We ran r2SCAN+rVV10 with HSE06 band edges on a vacancy on the Cu sublattice in MoCu2S4 [P-42m] (in the growth that favours it most) (remark: further charges may be stable) and found that its ΔEf(q = -1) with the Fermi energy at the VBM is 1.90 eV.
We ran r2SCAN with HSE06 band edges on a F substitutional on O in CuLiCO3 [P2_1/c] (site 4e at 0.15 0.24 0.45, in the growth that favours it most) and found that its ΔEf(q = +1) with the Fermi energy at the VBM is 1.42 eV, its ΔEf(q = 0) with the Fermi energy at the VBM is 2.27 eV and its ΔEf(q = -1) with the Fermi energy at the VBM is 3.66 eV.